DFT results

r2SCAN run on Hg2SiF6 (R3m) finished: volume of the conventional unit cell (hexagonal axes) = 516.0 Å³, number of formula units Z = 3
r2SCAN run on Mn2NbV (P4/mmm) finished: volume of the conventional unit cell (Z = 1) = 51.78 Å³
MACE-MPA-0 (machine-learned potential) run on CrFeNi2 (P4mm) finished: volume of the conventional unit cell (4 atoms) = 45.10 Å³
PBEsol run on HfPS (P4/nmm) finished: volume of the conventional unit cell = 96.46 Å³, number of formula units Z = 2
r2SCAN run on ordered AlSb0.4As0.6 (Cm) finished: volume of the conventional unit cell = 506.9 Å³, number of atoms in the cell = 20
MS2 run on MoPt2 (Fd-3m) finished: volume of the conventional unit cell = 376.0 Å³, number of formula units Z = 8, volume per atom = 15.67 Å³
PBEsol run on CaH6Hf (C2/m) finished: volume of the conventional unit cell = 121.5 Å³, number of formula units Z = 2, volume per atom = 7.597 Å³
LDA run on AlAs2Ga (Pmc2_1) finished: volume of the conventional unit cell = 177.9 Å³, number of formula units Z = 2